{"formula": "InAl3AsSb3", "sg": "Amm2", "xc": "rev-vdW-DF2", "polycrystalline shear wave velocity [km s⁻¹]": 2.507, "Debye temperature Θ_D from the average sound velocity [K]": 267.4}
{"formula": "Cu2PtLiTi8", "sg": "C2/m, No. 12", "xc": "MACE-MPA-0 (machine-learned potential)", "polycrystalline shear wave velocity [km s⁻¹]": 2.864, "Debye temperature Θ_D from the average sound velocity [K]": 383.1}
{"formula": "Tl2In2BrCl5", "sg": "P1", "xc": "PET-OMAD-S (machine-learned potential)", "polycrystalline shear wave velocity [km s⁻¹]": 0.865, "Debye temperature Θ_D from the average sound velocity [K]": 92.33}
{"formula": "Y2Ba2TeSe3H2", "sg": "Fmmm, No. 69", "xc": "PET-OMAD-S (machine-learned potential)", "polycrystalline shear wave velocity [km s⁻¹]": 2.491, "Debye temperature Θ_D from the average sound velocity [K]": 274.0}
{"formula": "CdRh2Pt", "sg": "Cmmm, No. 65", "xc": "GGA-PBEsol", "polycrystalline shear wave velocity [km s⁻¹]": 2.471, "Debye temperature Θ_D from the average sound velocity [K]": 334.6}
{"formula": "Cd3BeTe4", "sg": "Cm, No. 8", "xc": "PET-OMAD-S (machine-learned potential)", "polycrystalline shear wave velocity [km s⁻¹]": 1.681, "Debye temperature Θ_D from the average sound velocity [K]": 178.9}
{"formula": "Cd2Zn2SeTe3", "sg": "Pmm2", "xc": "Stillinger-Weber (force field)", "polycrystalline shear wave velocity [km s⁻¹]": 1.983, "Debye temperature Θ_D from the average sound velocity [K]": 213.8}
{"formula": "ordered SrPdSb0.25As0.75", "sg": "Imm2, No. 44", "xc": "PET-OMAD-S (machine-learned potential)", "polycrystalline shear wave velocity [km s⁻¹]": 1.932, "Debye temperature Θ_D from the average sound velocity [K]": 223.7}
{"formula": "Sr2ZnNAs", "sg": "P21/m", "xc": "GGA-PBEsol", "polycrystalline shear wave velocity [km s⁻¹]": 2.636, "Debye temperature Θ_D from the average sound velocity [K]": 310.7}
{"formula": "LuAcS3", "sg": "Cmcm, No. 63", "xc": "HISS", "polycrystalline shear wave velocity [km s⁻¹]": 2.475, "Debye temperature Θ_D from the average sound velocity [K]": 281.8}
{"formula": "Ag2HPS4", "sg": "P1, No. 1", "xc": "GGA-PBEsol", "polycrystalline shear wave velocity [km s⁻¹]": 1.589, "Debye temperature Θ_D from the average sound velocity [K]": 200.0}
{"formula": "Ni3Co", "sg": "P63/mmc", "xc": "r²SCAN", "polycrystalline shear wave velocity [km s⁻¹]": 3.046, "Debye temperature Θ_D from the average sound velocity [K]": 462.9}
{"formula": "Al3NiCuPt3", "sg": "I4mm, No. 107", "xc": "PET-OMat-S (machine-learned potential)", "polycrystalline shear wave velocity [km s⁻¹]": 2.112, "Debye temperature Θ_D from the average sound velocity [K]": 291.1}
{"formula": "MgH2", "sg": "Fm-3m", "xc": "GGA-PBEsol", "polycrystalline shear wave velocity [km s⁻¹]": 3.578, "Debye temperature Θ_D from the average sound velocity [K]": 580.7}
{"formula": "Mg2Cd2Zn2Se3S3", "sg": "P1", "xc": "SevenNet-l3i5 (machine-learned potential)", "polycrystalline shear wave velocity [km s⁻¹]": 2.016, "Debye temperature Θ_D from the average sound velocity [K]": 231.3}
{"formula": "ordered In1.5Ga0.5NAs", "sg": "Amm2, No. 38", "xc": "GGA-PBEsol", "polycrystalline shear wave velocity [km s⁻¹]": 2.226, "Debye temperature Θ_D from the average sound velocity [K]": 274.7}